## Sc2Mg2CuAgAu2 [P-4m2]
DFT-r2SCAN results
Vzz(Sc): -0.25 ×10²¹ V/m²
EFG asymmetry (Sc): 0.57
absolute value of the nuclear quadrupole coupling constant of scandium: 1.36 MHz
position of the highest-frequency peak in the scandium NQR spectrum: 0.280 MHz
Vzz(Mg): -0.05 ×10²¹ V/m²

## TaNbIrPt [Pmmm]
DFT-r2SCAN results
Vzz(Nb): -1.09 ×10²¹ V/m²

## Li3Cu2O4 [C2/m]
DFT-r2SCAN results
Vzz(Cu): -8.45 ×10²¹ V/m²
EFG asymmetry (Cu): 0.13
absolute value of the nuclear quadrupole coupling constant of copper: 44.9 MHz
position of the highest-frequency peak in the copper NQR spectrum: 22.5 MHz

## TlGd2CuS4 [Cmcm]
DFT-r2SCAN results
Vzz(Cu): -2.06 ×10²¹ V/m²
EFG asymmetry (Cu): 0.63
absolute value of the nuclear quadrupole coupling constant of copper: 11.0 MHz
position of the highest-frequency peak in the copper NQR spectrum: 5.83 MHz

## Ca2RhZn [Amm2]
DFT-r2SCAN results
Vzz(Rh): 1.80 ×10²¹ V/m²
EFG asymmetry (Rh): 0.54
Vzz(Zn): -6.18 ×10²¹ V/m²
EFG asymmetry (Zn): 0.80
absolute value of the nuclear quadrupole coupling constant of zinc: 18.2 MHz
position of the highest-frequency peak in the zinc NQR spectrum: 4.99 MHz

## Ce3CuSnS7 [P63]
DFT-r2SCAN results
Vzz(Cu): 7.91 ×10²¹ V/m²
EFG asymmetry (Cu): 0.00
absolute value of the nuclear quadrupole coupling constant of copper: 42.1 MHz
position of the highest-frequency peak in the copper NQR spectrum: 21.0 MHz
Vzz(Sn): -2.74 ×10²¹ V/m²
EFG asymmetry (Sn): 0.00

## Sr2PtCu [P21/m]
DFT-r2SCAN results
Vzz(Cu): 4.41 ×10²¹ V/m²
EFG asymmetry (Cu): 0.98
absolute value of the nuclear quadrupole coupling constant of copper: 23.5 MHz
position of the highest-frequency peak in the copper NQR spectrum: 13.5 MHz

## Na2MgPdH6 [P4/mmm]
DFT-r2SCAN results
Vzz(Na): 0.24 ×10²¹ V/m²
EFG asymmetry (Na): 0.00
absolute value of the nuclear quadrupole coupling constant of sodium: 0.600 MHz
position of the highest-frequency peak in the sodium NQR spectrum: 0.300 MHz
Vzz(Mg): 1.66 ×10²¹ V/m²
EFG asymmetry (Mg): 0.00

## PaSnBr6 [C2/m]
r²SCAN+rVV10 results
Vzz(Sn): 4.61 ×10²¹ V/m²
EFG asymmetry (Sn): 0.48

## HfZrTiNi2Pd2As4 [Pm]
DFT-r2SCAN results
Vzz(Hf): 11.8 ×10²¹ V/m²
EFG asymmetry (Hf): 0.71
absolute value of the nuclear quadrupole coupling constant of hafnium: 961 MHz
position of the highest-frequency peak in the hafnium NQR spectrum: 195 MHz
Vzz(Zr): -3.97 ×10²¹ V/m²
EFG asymmetry (Zr): 0.37

## HgCd2O3 [R-3m]
DFT-r2SCAN results
Vzz(Cd): 2.47 ×10²¹ V/m²
EFG asymmetry (Cd): 0.00

## Rb2NaAcCl6 [P21/c]
r²SCAN+rVV10 results
Vzz(Rb): -1.77 ×10²¹ V/m²
EFG asymmetry (Rb): 0.36
absolute value of the nuclear quadrupole coupling constant of rubidium: 5.72 MHz
position of the highest-frequency peak in the rubidium NQR spectrum: 2.92 MHz
Vzz(Na): 0.15 ×10²¹ V/m²
EFG asymmetry (Na): 0.84

## LaRh3Pd2 [P6/mmm]
DFT-r2SCAN results
Vzz(Pd): -4.17 ×10²¹ V/m²
EFG asymmetry (Pd): 0.00
absolute value of the nuclear quadrupole coupling constant of palladium: 66.6 MHz
position of the highest-frequency peak in the palladium NQR spectrum: 20.0 MHz

## LaY2Ge4 [Immm]
DFT-r2SCAN results
Vzz(La): 5.42 ×10²¹ V/m²
EFG asymmetry (La): 0.76
absolute value of the nuclear quadrupole coupling constant of lanthanum: 27.0 MHz
position of the highest-frequency peak in the lanthanum NQR spectrum: 5.43 MHz
Vzz(Y): 0.59 ×10²¹ V/m²
EFG asymmetry (Y): 0.16

## ZrTa3C4 [Pm-3m]
DFT-r2SCAN results
Vzz(Zr): 0.00 ×10²¹ V/m²
Vzz(Ta): 5.73 ×10²¹ V/m²
EFG asymmetry (Ta): 0.00
absolute value of the nuclear quadrupole coupling constant of tantalum: 439 MHz
position of the highest-frequency peak in the tantalum NQR spectrum: 94.1 MHz

## Cs2LiY(BH4)6 [Fm-3]
DFT-r2SCAN results
Vzz(Cs): 0.00 ×10²¹ V/m²
Vzz(Li): 0.00 ×10²¹ V/m²
Vzz(Y): 0.00 ×10²¹ V/m²
Vzz(B): -0.69 ×10²¹ V/m²
EFG asymmetry (B): 0.98
absolute value of the nuclear quadrupole coupling constant of boron: 0.676 MHz

## C6H9KO8 [P21]
r²SCAN+rVV10 results
Vzz(K): -1.86 ×10²¹ V/m²
EFG asymmetry (K): 0.88
absolute value of the nuclear quadrupole coupling constant of potassium: 2.71 MHz
position of the highest-frequency peak in the potassium NQR spectrum: 1.52 MHz

## SrHgO2 [R-3m]
DFT-r2SCAN results
Vzz(Sr): 5.65 ×10²¹ V/m²
EFG asymmetry (Sr): 0.00
absolute value of the nuclear quadrupole coupling constant of strontium: 41.7 MHz
position of the highest-frequency peak in the strontium NQR spectrum: 6.95 MHz
Vzz(O): 13.4 ×10²¹ V/m²
EFG asymmetry (O): 0.00

## Ca2Pd5Al2Sn [P4/mbm]
DFT-r2SCAN results
Vzz(Ca): -2.22 ×10²¹ V/m²
EFG asymmetry (Ca): 0.46
absolute value of the nuclear quadrupole coupling constant of calcium: 2.19 MHz
position of the highest-frequency peak in the calcium NQR spectrum: 0.458 MHz
Vzz(Al): -1.24 ×10²¹ V/m²
EFG asymmetry (Al): 0.21

## ruthenium monosilicide [P21/c]
DFT-r2SCAN results
Vzz(Ru): 7.03 ×10²¹ V/m²
EFG asymmetry (Ru): 0.43
absolute value of the nuclear quadrupole coupling constant of ruthenium: 78.2 MHz
position of the highest-frequency peak in the ruthenium NQR spectrum: 22.7 MHz
Vzz(Si): 2.85 ×10²¹ V/m²
EFG asymmetry (Si): 0.86

## V6PtSi [Pm-3]
DFT-r2SCAN results
Vzz(V): -1.62 ×10²¹ V/m²
EFG asymmetry (V): 0.71
absolute value of the nuclear quadrupole coupling constant of vanadium: 2.04 MHz
position of the highest-frequency peak in the vanadium NQR spectrum: 0.414 MHz
Vzz(Pt): 0.00 ×10²¹ V/m²
Vzz(Si): 0.00 ×10²¹ V/m²

## BaRh4Sb2O12 [I4/m]
DFT-r2SCAN results
Vzz(Ba): 11.9 ×10²¹ V/m²
EFG asymmetry (Ba): 0.00
absolute value of the nuclear quadrupole coupling constant of barium: 67.7 MHz
position of the highest-frequency peak in the barium NQR spectrum: 33.9 MHz
Vzz(Rh): -4.38 ×10²¹ V/m²
EFG asymmetry (Rh): 0.99

## Ti2MnPd9 [P4/mmm]
DFT-r2SCAN results
Vzz(Ti): -0.07 ×10²¹ V/m²
EFG asymmetry (Ti): 0.00
absolute value of the nuclear quadrupole coupling constant of titanium: 0.445 MHz
position of the highest-frequency peak in the titanium NQR spectrum: 0.095 MHz
Vzz(Mn): 0.72 ×10²¹ V/m²
EFG asymmetry (Mn): 0.00

## PaUSbN2 [I4mm]
DFT-r2SCAN results
Vzz(Sb): -5.31 ×10²¹ V/m²
EFG asymmetry (Sb): 0.12
absolute value of the nuclear quadrupole coupling constant of antimony: 69.8 MHz
position of the highest-frequency peak in the antimony NQR spectrum: 20.9 MHz
Vzz(N): -0.58 ×10²¹ V/m²
EFG asymmetry (N): 0.38

## Bi3ScMo2O12 [C2/c]
DFT-r2SCAN results
Vzz(Sc): -4.17 ×10²¹ V/m²
EFG asymmetry (Sc): 0.04
absolute value of the nuclear quadrupole coupling constant of scandium: 22.2 MHz
position of the highest-frequency peak in the scandium NQR spectrum: 4.76 MHz
Vzz(Mo): 4.59 ×10²¹ V/m²
EFG asymmetry (Mo): 0.59

## Pb3SnCl8 [C2]
r²SCAN+rVV10 results
Vzz(Sn): 7.55 ×10²¹ V/m²
EFG asymmetry (Sn): 0.97

## PuGe3 [Pm-3m]
DFT-r2SCAN results
Vzz(Ge): 13.6 ×10²¹ V/m²
EFG asymmetry (Ge): 0.04
absolute value of the nuclear quadrupole coupling constant of germanium: 64.6 MHz
position of the highest-frequency peak in the germanium NQR spectrum: 10.8 MHz

## CsK3Zn4Cl12 [R32]
r²SCAN+rVV10 results
Vzz(Cs): 2.55 ×10²¹ V/m²
EFG asymmetry (Cs): 0.00
absolute value of the nuclear quadrupole coupling constant of cesium: 0.211 MHz
position of the highest-frequency peak in the cesium NQR spectrum: 0.045 MHz
Vzz(K): 0.132 ×10²¹ V/m²
EFG asymmetry (K): 0.99

## Ti2TaNb [P4/mmm]
DFT-r2SCAN results
Vzz(Ti): 0.11 ×10²¹ V/m²
EFG asymmetry (Ti): 0.00
absolute value of the nuclear quadrupole coupling constant of titanium: 0.631 MHz
position of the highest-frequency peak in the titanium NQR spectrum: 0.135 MHz
Vzz(Ta): 3.08 ×10²¹ V/m²
EFG asymmetry (Ta): 0.00

## RuBiAs [P21/c]
DFT-r2SCAN results
Vzz(Ru): 2.03 ×10²¹ V/m²
EFG asymmetry (Ru): 0.73
absolute value of the nuclear quadrupole coupling constant of ruthenium: 22.6 MHz
position of the highest-frequency peak in the ruthenium NQR spectrum: 6.24 MHz
Vzz(Bi): 59.3 ×10²¹ V/m²
EFG asymmetry (Bi): 0.50

## Sr4CoRuO8 [Cmmm]
r²SCAN+U results
Vzz(Co): 11.0 ×10²¹ V/m²
EFG asymmetry (Co): 0.00
absolute value of the nuclear quadrupole coupling constant of cobalt: 112 MHz
position of the highest-frequency peak in the cobalt NQR spectrum: 24.0 MHz
Vzz(Ru): 2.67 ×10²¹ V/m²
EFG asymmetry (Ru): 0.02

## Y2Pt4Al3Si [P-4m2]
DFT-r2SCAN results
Vzz(Y): 5.21 ×10²¹ V/m²
EFG asymmetry (Y): 0.37
EFG asymmetry (Si): 0.00